First-principles data

tetragonal HfO$_2$(100)/monoclinic YTaO$_4$(001) was studied in r2SCAN+rVV10, where its work of separation per unit area equals 2.08 J/m², its shortest interatomic distance across the interface equals 1.91 Å and its interfacial dipole energy equals -1.15 eV.

Within r2SCAN+rVV10, P-3m1 SnS2(0001) on R-3m RbSmO2(0001) is found to have a work of separation per unit area of 0.405 J/m², a shortest interatomic distance across the interface of 3.50 Å and an interfacial dipole energy of 3.44 eV.